Within PBEsol, ScBN2 (#160) is found to have a cell volume (hexagonal axes, 12 atoms) of 117.2 Å³. Within HSE06+D3, Si2As4Se (#62) is found to have a cell volume V (Z = 4) of 655.2 Å³. Within BEEF-vdW, Sr2CuAgZn (#8) is found to have a volume of the unit cell (Z = 2) of 271.5 Å³ and a volume per atom of 27.15 Å³. Within HSE06, alpha-nickel monosulfide is found to have a volume of the unit cell of 52.04 Å³ and a number of formula units Z of 2. Ga6P5As (#21) was studied in WC, where its unit cell volume (Z = 2) equals 503.4 Å³. Ta2NbW5 (#65) was studied in optPBE-vdW, where its unit-cell volume (Z = 4) equals 539.9 Å³. Within MACE-MPA-0 (machine-learned potential), palladium is found to have a volume of the unit cell (4 atoms) of 62.08 Å³. Within r2SCAN+rVV10, K3Mg2B11P14 (#4) is found to have a conventional cell volume (60 atoms) of 924.0 Å³ and a volume per atom of 15.40 Å³. Within r2SCAN+rVV10, RuTeS (#14) is found to have a unit cell volume of 227.5 Å³ and a number of atoms in the cell of 12. USbBi (P4/nmm) was studied in r²SCAN, where its volume of the conventional unit cell (Z = 2) equals 177.9 Å³. Ra2YPaO6 (P4/mnc) was studied in r²SCAN, where its volume of the unit cell (Z = 2) equals 347.2 Å³ and its volume per atom equals 17.36 Å³. Mo2Pt2Se5Te3 (Pm) was studied in rev-vdW-DF2, where its unit-cell volume equals 272.1 Å³, its number of formula units Z equals 1 and its volume per atom equals 22.68 Å³. SnTe (Pnma) was studied in r²SCAN, where its volume of the conventional unit cell (Z = 4) equals 269.5 Å³. CoNi2Si6 (P-3m1) was studied in r2SCAN+rVV10, where its volume of the conventional unit cell (9 atoms) equals 113.8 Å³. Within r²SCAN, RuPtO4 (#65) is found to have a unit cell volume of 127.8 Å³ and a number of atoms in the cell of 12. Within LDA, boron nitride (#42) is found to have a unit cell volume (8 atoms) of 70.28 Å³.